Simulation summary

SmMoO4F [P21/c] by r2SCAN → electron mass in a direction 5° away from the perpendicular to the b–c plane 2.3 mₑ, electron effective mass in a direction tilted 5 degrees from the c axis 2.5 mₑ, electron m* (∥ b) 33 mₑ
Ba2CdWO6 [C2/m] by r2SCAN → formation energy relative to the convex hull 0.0 meV/atom, E_coh per atom 5.66 eV per atom, D_calc 7.58 g/cm^3, spin-orbit-corrected formation energy per atom -2.637 eV per atom
Zn2AlCr3Se8 [R-3m, rhombohedral] by r2SCAN → formation energy relative to the convex hull 6 meV/atom, E_coh per atom 3.55 eV per atom, D_calc 5.35 g/cm^3
Ga3AlNAs3 [Pm], +1% biaxial strain in the (001) plane by PBEsol → volume per atom 19.3 Å3/atom
NaCl-type ThGe(100) on a cubic K2SnCl6(100) substrate by r2SCAN+rVV10 → shortest distance across the interface 2.90 angstrom, interface dipole (ID) 0.55 eV
SrCa2Te3 [Immm, orthorhombic], Sr vacancy, in the growth that favours it most by r2SCAN+rVV10 with HSE06 band edges → formation energy for EF in the middle of the band gap 0.71 eV
C14H14N2O3 [P-1, triclinic] by r2SCAN+rVV10 → formation energy relative to the convex hull 192 meV/atom, E_coh per atom 5.02 eV per atom, D_calc 1.51 g/cm^3
Ca3Ru2Zn9 [Immm, orthorhombic] by r2SCAN → shear modulus G 31.4 GPa, modulus of elasticity in tension 81.3 GPa, Poisson's ratio ν 0.29, D_calc 6.04 g/cm^3, B 64.0 GPa, universal anisotropy index A^U 0.89
Cu3NbSe2S2 [Cmm2] by r2SCAN → constant-volume specific heat capacity at 298 K 0.363 J g⁻¹ K⁻¹
Y4C3 [I-43d, cubic] by HSE06 → lattice parameter a 7.855 angstrom, D_calc 5.367 g/cm^3, average nearest-neighbor distance 2.424 angstrom, minimum first-shell distance around Y 2.424 angstrom, maximum distance from Y to its first-shell neighbors 2.424 angstrom
C10H16CoO10 [P-1, triclinic] by r2SCAN+U+rVV10 → avg. Bader vol. (Co) 9.2 Å3, avg. Bader vol. (H) 4.0 Å3, avg. Bader vol. (C) 8.4 Å3, avg. Bader vol. (O) 15.2 Å3
BaAu3Al [Immm, orthorhombic] by r2SCAN → DOS(EF) (with SOC) 0.38 per eV per atom
Y2MgRh5Si2 [P4/mbm, tetragonal] by r2SCAN → per-atom electron population of the occupied Y(4d) states 2.0, centroid of the occupied Y 4d PDOS (EF = 0) -2.98 eV, per-atom electron population of the occupied Rh(4d) states 8.5, centroid of the occupied Rh 4d PDOS (EF = 0) -2.85 eV, per-atom electron population of the occupied Si(3p) states 2.7, centroid of the occupied Si 3p PDOS (EF = 0) -4.45 eV
Y3ONTe2 [Pnma, orthorhombic] by r2SCAN + spin-orbit coupling → valence-band spin splitting 0.00 meV, spin-splitting coefficient αVB 0.00 eV Å, conduction-band spin splitting Δc 0.00 meV, coefficient α of the linear-in-k spin splitting in the conduction band 0.00 eV Å
Pd(SeO3)2 [P21/c], at 300 K by r2SCAN → phonon frequency below which 50% of the heat is carried for a grain size of 100 nm 70 cm⁻¹, phonon frequency below which 90% of the heat is carried for a grain size of 100 nm 190 cm⁻¹
Rb3MgH5 [I4/mcm, tetragonal], hole transport by HSE06 + spin-orbit coupling → S (900 K, doping 1e+18 cm⁻³) 673 μV K⁻¹, S (900 K, doping 1e+19 cm⁻³) 475 μV K⁻¹, S (900 K, doping 1e+20 cm⁻³) 280 μV K⁻¹, S (900 K, doping 1e+21 cm⁻³) 106 μV K⁻¹